Computed values

* TlAlO2 (space group Ima2): PBEsol unit-cell volume (16 atoms) 236.1 Å³
* Co3NiSi8 (space group Cmmm): SevenNet-l3i5 (machine-learned potential) unit-cell volume (Z = 2) 309.0 Å³